r2SCAN meta-GGA run on rhombohedral IrNd₂K₂O₇ [R-3c, #167], at 300 K finished: lattice thermal conductivity = 2.7 W/(m K), isotopically pure lattice thermal conductivity = 2.7 W/(m K), lattice thermal conductivity in 100 nm grains = 2.0 W/(m K), lattice thermal diffusivity = 1.2 mm²/s, isochoric heat capacity = 2.31 MJ/(m³ K), heat capacity weighted anharmonic linewidth percent of frequency = 3.6
PBEsol+D3(BJ) run on monoclinic C₃H₆N₆O₅ [P2₁/c, #14], at 1.5 GPa finished: computed band gap = 1.97 eV
r2SCAN with HSE06 band edges run on alpha-Ga4GeO8 [C2/m], Si on Ga's site, site 4i at 0.46 0 0.28, in the growth that favours it most finished: formation energy with Fermi level at valence band top (charge +1) = -2.83 eV, formation energy with Fermi level at valence band top (charge 0) = 1.38 eV
r2SCAN+rVV10 run on tetragonal Zn₃Sb₂As₄ [I4₁22, #98] finished: volume = 23.2 Å³/atom
r2SCAN meta-GGA run on VRh3In2 [P4/mmm] finished: electrons per atom (filled shells, In 5p) = 2.1, band centre from the Fermi level (filled shells, In 5p) = -4.12 eV
SCAN+rVV10 run on tetragonal GaBN₂ [P-4m2, #115], -1% uniaxial strain along [110] finished: energy relative to the unstrained cell = 0.929 meV/atom, uniaxial stress, positive in tension = -3.242 GPa
HSE06+D3 run on InF3 [R-3c] finished: computed band gap = 6.49 eV; vs experiment: band gap 8.2 eV
r2SCAN meta-GGA run on hexagonal Ga₅Zn₃Ba₄ [P-6m2, #187] finished: magnetisation = 0.004 T, spin polarisation at Fermi level = -8 %